First-principles data

orthorhombic Sc₂S₂Te (space group Immm, No. 71) / WC / formation energy: -1.8 eV/atom
RhCuAl2 (space group Fm-3m) / r2SCAN+rVV10 / formation energy: -0.7 eV/atom
tetragonal TiTaMnRu (space group P4mm, No. 99) / r2SCAN meta-GGA / formation energy: -0.4 eV/atom
A-site-ordered perovskite LaCu₃Ru₄O₁₂ / r2SCAN meta-GGA / formation energy: -1.4 eV/atom
tetragonal Ti₃RhZn₂ (space group P4mm, No. 99) / r2SCAN meta-GGA / formation energy: -0.4 eV/atom
tetragonal Fe₃Co₅ (space group I4mm, No. 107) / r2SCAN meta-GGA / formation energy: -0.1 eV/atom
Co2NiAl (space group Fm-3m) / DFT (PBEsol) / formation energy: -0.2 eV/atom
Y2Pd2Ag3 (space group C2/m) / r2SCAN meta-GGA / formation energy: -0.5 eV/atom
rhombohedral SrMgAg₄Sn₂ (space group R3̄m, No. 166) / r2SCAN meta-GGA / formation energy: -0.2 eV/atom
tetragonal Ba₂Zr₆PCl₁₇ (space group I4/m, No. 87) / r2SCAN+rVV10 / formation energy: -2.3 eV/atom
orthorhombic NbMoCuAl₅ (space group Pmm2, No. 25) / DFT (PBEsol) / formation energy: -0.3 eV/atom
tetragonal CaScSe₂ (space group P4/mmm, No. 123) / HSE06 hybrid DFT (remark: doubtful: it includes the strain energy of another functional's geometry) / formation energy: -1.9 eV/atom
AuGaSSe (space group R3m) / r2SCAN+D4 / formation energy: -0.1 eV/atom
orthorhombic RbBa₂USe₅ (space group Immm, No. 71) / r2SCAN+rVV10 / formation energy: -1.8 eV/atom
tetragonal Ru₃Cu₂Al₅ (space group P4/mmm, No. 123) / rSCAN / formation energy: -0.6 eV/atom
monoclinic Ba₂GeAs₂ (space group P2₁/c, No. 14) / r2SCAN+rVV10 / formation energy: -1.1 eV/atom
monoclinic SnHSe₂ (space group Pm, No. 6) / r2SCAN+rVV10 / formation energy: -0.2 eV/atom
tetragonal SrLi₂Se₂ (space group I4₁/amd, No. 141) / DFT (PBEsol) / formation energy: -1.4 eV/atom
matlockite-type PbFBr / DFT (PBEsol) / formation energy: -1.7 eV/atom
CaAu₀.₇₅Cu₀.₂₅In₂ (space group Cmcm, No. 63), random solid solution / r2SCAN meta-GGA / formation energy: -0.6 eV/atom
monoclinic SnN₂S₂ (space group C2/m, No. 12) / r2SCAN+rVV10 / formation energy: -0.3 eV/atom
SrLa2P (space group R3m) / r2SCAN+rVV10 / formation energy: -0.9 eV/atom
tetragonal HfZrInAl (space group P4mm, No. 99) / RPA@r2SCAN / formation energy: -0.4 eV/atom
monoclinic Zr₄SeS (space group C2/m, No. 12) / optB88-vdW (remark: doubtful: it includes the strain energy of another functional's geometry) / formation energy: -1.0 eV/atom
orthorhombic Mg₅Ag₆Pb (space group Immm, No. 71) / PET-MAD-S 1.6 (machine-learned potential) / formation energy: -0.2 eV/atom
monoclinic TiV₄Cr (space group C2/m, No. 12) / r2SCAN+rVV10 / formation energy: 0.1 eV/atom
triclinic NiCoO₃ (space group P1̄, No. 2) / r2SCAN+U / formation energy: -1.0 eV/atom
monoclinic Sc₈Al₂Sn (space group C2/m, No. 12) / r2SCAN meta-GGA / formation energy: -0.3 eV/atom
tetragonal CrCo₄Ga₃ (space group P4/mmm, No. 123) / r2SCAN meta-GGA / formation energy: -0.1 eV/atom
orthorhombic MgCu₅Au₆ (space group Immm, No. 71) / r2SCAN meta-GGA / formation energy: -0.1 eV/atom
orthorhombic NaPb₁₄GdS₁₆ (space group Fmm2, No. 42) / r2SCAN+rVV10 / formation energy: -0.8 eV/atom
YCuGeS3 (space group P21/m) / HSE06 hybrid DFT / formation energy: -1.1 eV/atom